Calculated properties

crystal & space group & method & result \\
\hline
KNa2BiI6 & C2 & r2SCAN+rVV10 & average Bader volume per K atom 21.8 Å3; average Bader volume per Na atom 10.3 Å3; average Bader volume per Bi atom 24.7 Å3; average Bader volume per I atom 54.7 Å3 \\
Ti₃AuAl₂ & P4/mmm & r²SCAN & average Bader volume per Ti atom 12.4 Å3; average Bader volume per Au atom 22.1 Å3; average Bader volume per Al atom 19.5 Å3 \\
TbNi4P2 & P42/mnm & r²SCAN & average Bader volume per Tb atom 14.5 Å3; average Bader volume per Ni atom 11.2 Å3; average Bader volume per P atom 15.1 Å3 \\
CaLaPdGe₂ & C2/m & r²SCAN & average Bader volume per Ca atom 14.0 Å3; average Bader volume per La atom 24.1 Å3; average Bader volume per Pd atom 24.3 Å3; average Bader volume per Ge atom 26.4 Å3 \\
C₁₃H₁₁CdNO₇ & P1̄ & r2SCAN+rVV10 & average Bader volume per N atom 12.0 Å3; average Bader volume per H atom 4.0 Å3; average Bader volume per Cd atom 14.6 Å3; average Bader volume per C atom 9.4 Å3; average Bader volume per O atom 16.1 Å3 \\
Cs₃CmF₆ & P2₁/c & r²SCAN & average Bader volume per Cs atom 37.3 Å3; ⟨V_Bader⟩(Cm) 18.0 Å3; average Bader volume per F atom 19.0 Å3 \\
La₆PtAs₂S₃ & C2/m & r2SCAN+rVV10 & average Bader volume per La atom 22.6 Å3; average Bader volume per Pt atom 34.5 Å3; average Bader volume per As atom 33.6 Å3; average Bader volume per S atom 29.3 Å3 \\
C₂₂H₄F₁₀N₄O₂ & P1̄ & r2SCAN+rVV10 & average Bader volume per C atom 8.3 Å3; average Bader volume per H atom 5.8 Å3; average Bader volume per O atom 14.0 Å3; average Bader volume per N atom 14.0 Å3; average Bader volume per F atom 14.6 Å3 \\
BaLaCuSe3 & Pnma & r2SCAN+rVV10 & average Bader volume per Ba atom 27.1 Å3; average Bader volume per La atom 21.5 Å3; average Bader volume per Cu atom 15.3 Å3; average Bader volume per Se atom 33.8 Å3 \\
LiBi2IrO6 & P21/c & r²SCAN & average Bader volume per Li atom 3.3 Å3; average Bader volume per Bi atom 17.4 Å3; average Bader volume per Ir atom 11.2 Å3; average Bader volume per O atom 12.9 Å3 \\
Na₂CaPuF₈ & I4̄m2 & r2SCAN+U & average Bader volume per Na atom 8.0 Å3; average Bader volume per Ca atom 11.4 Å3; average Bader volume per Pu atom 15.2 Å3; average Bader volume per F atom 14.7 Å3 \\
Mg₂Au₂Al₃ & C2/m & r²SCAN & average Bader volume per Mg atom 6.6 Å3; average Bader volume per Au atom 37.4 Å3; average Bader volume per Al atom 12.9 Å3 \\
Ni₂FeTe₂ & P2₁/m & r²SCAN & average Bader volume per Ni atom 12.7 Å3; average Bader volume per Fe atom 11.3 Å3; average Bader volume per Te atom 27.0 Å3 \\
La₈SnSb₅ & I4̄ & r2SCAN+rVV10 & average Bader volume per La atom 25.7 Å3; average Bader volume per Sn atom 41.9 Å3; average Bader volume per Sb atom 41.6 Å3 \\
Rb₂CeU₂S₆ & C2/m & r2SCAN+rVV10 & average Bader volume per Rb atom 29.1 Å3; average Bader volume per Ce atom 20.8 Å3; average Bader volume per U atom 20.7 Å3; average Bader volume per S atom 34.2 Å3 \\
Ba₃Rh₄Ga₄ & I4̄3m & r²SCAN & average Bader volume per Ba atom 26.0 Å3; average Bader volume per Rh atom 22.3 Å3; average Bader volume per Ga atom 19.8 Å3 \\
ScMn6Sn6 & P6/mmm & r²SCAN & average Bader volume per Sc atom 12.9 Å3; average Bader volume per Mn atom 14.0 Å3; average Bader volume per Sn atom 24.4 Å3 \\
Fe₆Zn₂CN & C2/m & r²SCAN & average Bader volume per Fe atom 11.1 Å3; average Bader volume per Zn atom 13.9 Å3; average Bader volume per C atom 9.1 Å3; average Bader volume per N atom 8.7 Å3 \\
BaZr₂Bi₂ & I4/mmm & r2SCAN+rVV10 & average Bader volume per Ba atom 29.2 Å3; average Bader volume per Zr atom 21.6 Å3; average Bader volume per Bi atom 41.9 Å3 \\
MgMnPt₄Ga₂ & C2/m & r²SCAN & average Bader volume per Mg atom 4.9 Å3; average Bader volume per Mn atom 9.8 Å3; average Bader volume per Pt atom 20.4 Å3; average Bader volume per Ga atom 11.4 Å3 \\
BaCaAuN & Cmcm & r²SCAN & average Bader volume per Ba atom 26.2 Å3; average Bader volume per Ca atom 14.4 Å3; average Bader volume per Au atom 32.9 Å3; average Bader volume per N atom 21.4 Å3 \\
Sc₃Pt₃Al₈ & C2/m & r²SCAN & average Bader volume per Sc atom 11.6 Å3; average Bader volume per Pt atom 34.6 Å3; average Bader volume per Al atom 12.2 Å3 \\
ScRu₃C & Pm3̄m & r²SCAN & average Bader volume per Sc atom 9.8 Å3; average Bader volume per Ru atom 16.5 Å3; average Bader volume per C atom 7.5 Å3 \\
La₂Ru₂In & C2/c & r²SCAN & average Bader volume per La atom 23.1 Å3; average Bader volume per Ru atom 24.3 Å3; average Bader volume per In atom 24.4 Å3 \\